{"formula": "monoclinic Co1 Na4 O3", "sg": "Cc", "xc": "r2SCAN+U", "lowest optical vibration at Γ [cm⁻¹]": 56}